DFT results

Q: What does HSE give for bismuth(III) oxide (Bi₂O₃) (R3̄c)?
A: The formation energy per atom is -1.05 eV atom⁻¹.
When Bi2O3 (monoclinic, P21/c) is measured, the formation enthalpy is -574 kJ/mol (298 K).

Task: estimate the r²SCAN result for TiZr₃C₂Se₂ (P3m1).
Answer: formation energy per atom -1.33 eV atom⁻¹